First-principles data

tetragonal Cu2Hf3 (I4/mmm), pressure: 4 GPa | HSEsol | average DOS within approximately ±0.2 eV of the Fermi level: 0.519 states/eV per atom